First-principles data

[r2SCAN+rVV10] C11H9AgClN3S (P-1): V/N = 11.0 Å³/atom
[DFT-r2SCAN] Fe4AsP3Te4 (P1): V/N = 16.9 Å³/atom